YCu6Al6 (No. 71) was studied in r2SCAN meta-GGA, where its energy above hull equals 4 meV/atom, its cohesive energy equals 4.16 eV/atom, its states at Fermi level equals 0.23 per eV per atom, its unenhanced Sommerfeld coefficient equals 7.0 mJ/(mol K²) and its density equals 5.66 g/cm³.